1. Ti$_3$Nb$_2$Zn in Cmmm, #65: MACE-MPA-0 (machine-learned potential) (remark: doubtful: it relaxed to a cell whose proportions differ from the given one's by over 8%) volume of the unit cell (12 atoms) 201.8 Å³
2. AsSeCl in P3m1, #156: r2SCAN+D3(BJ) volume of the unit cell (3 atoms) 71.83 Å³, volume per atom 23.94 Å³
3. CsPd2Sb2 in I4/mmm: r2SCAN+rVV10 volume of the unit cell (10 atoms) 293.1 Å³
4. Ti$_2$IrAl in F$\bar{4}$3m, #216: r2SCAN volume of the unit cell 241.0 Å³, number of atoms in the cell 16
5. K$_5$BrO$_6$ in C2/m, #12: r2SCAN volume of the unit cell 398.9 Å³, number of atoms in the cell 24
6. Mg2SbPO6 in Cmcm: HSE06 volume of the unit cell 487.0 Å³, number of formula units Z 4
7. ReNi$_8$ in I4/mmm, #139: HSE06 volume of the unit cell 195.0 Å³, number of atoms in the cell 18
8. ScZr$_2$V$_2$F$_{15}$ in R3c, #161: r2SCAN+U volume of the unit cell (hexagonal axes, 120 atoms) 1954 Å³
9. ZrCo2Al in Pm-3m: PBEsol volume of the unit cell 216.9 Å³, number of atoms in the cell 16, volume per atom 13.56 Å³
10. rhombohedral YOCl: PBEsol+D3(BJ) volume of the unit cell (hexagonal axes, 18 atoms) 328.6 Å³
11. TiNb$_9$ in P4/mmm, #123: GFN1-xTB (tight binding) volume of the unit cell 185.7 Å³, number of atoms in the cell 10
12. HgMnTe$_3$O$_{12}$ in P2$_1$/c, #14: r2SCAN+U volume of the unit cell (68 atoms) 939.1 Å³
13. InAl$_3$N$_3$As in Pm, #6: LDA volume of the unit cell 110.2 Å³, number of atoms in the cell 8, volume per atom 13.78 Å³
14. CrAl in Imma, #74: PBEsol volume of the unit cell 102.8 Å³, number of formula units Z 4, volume per atom 12.85 Å³
15. TiO2 in C2/m: r2SCAN volume of the unit cell (Z = 24) 856.1 Å³
16. Nb$_4$AlC$_2$ in P6$_3$/mmc, #194: r2SCAN volume of the unit cell (Z = 2) 202.2 Å³
17. Zr$_2$Al in P$\bar{6}$2m, #189: LDA volume of the unit cell (Z = 2) 119.8 Å³, volume per atom 19.97 Å³
18. IrRhIn$_4$ in P4/mmm, #123: SCAN volume of the unit cell 124.7 Å³, number of atoms in the cell 6
19. TaAu$_4$ in I4/mmm, #139: PBEsol (remark: doubtful: it relaxed to a cell whose proportions differ from the given one's by over 8%) volume of the unit cell (Z = 2) 170.2 Å³, volume per atom 17.02 Å³
20. FeNi$_3$B$_2$ in Fmm2, #42: PBE volume of the unit cell 212.8 Å³, number of atoms in the cell 24
21. MgCdSeS in Pca2$_1$, #29: r2SCAN volume of the unit cell (16 atoms) 409.8 Å³
22. V$_2$WNb$_2$ in R$\bar{3}$m, #166: r2SCAN volume of the unit cell (hexagonal axes) 234.3 Å³, number of formula units Z 3
23. alpha-AgGaO$_2$: LDA volume of the unit cell (hexagonal axes, Z = 3) 137.4 Å³, volume per atom 11.45 Å³
24. Mg$_2$CdZnS$_4$ in Pmn2$_1$, #31: HSE06 volume of the unit cell 362.1 Å³, number of formula units Z 2, volume per atom 22.63 Å³
25. SrIr$_2$Ga$_2$B in P4/mmm, #123: r2SCAN volume of the unit cell 101.3 Å³, number of formula units Z 1
26. TaNb$_6$Pd in Pm$\bar{3}$, #200: HSE06 volume of the unit cell 141.9 Å³, number of formula units Z 1, volume per atom 17.73 Å³
27. cubic spinel CdIn$_2$O$_4$: PBEsol volume of the unit cell 789.5 Å³, number of formula units Z 8, volume per atom 14.10 Å³
28. Ir$_4$PdPt$_3$ in I4/mmm, #139: PET-OMat-S (machine-learned potential) volume of the unit cell 239.4 Å³, number of formula units Z 2
29. SrScPO in Pmc2$_1$, #26: r2SCAN volume of the unit cell (Z = 2) 190.1 Å³
30. TiTa$_6$V$_{12}$WS$_{38}$ in P$\bar{3}$, #147: r2SCAN volume of the unit cell (Z = 1) 1126 Å³, volume per atom 19.42 Å³
31. Cu$_2$VS$_4$ in P$\bar{4}$2m, #111: r2SCAN+D3(BJ) volume of the unit cell 141.7 Å³, number of atoms in the cell 7
32. Li$_2$Ba$_2$ZrSe$_5$ in C2/m, #12: PBEsol volume of the unit cell (Z = 2) 508.9 Å³, volume per atom 25.45 Å³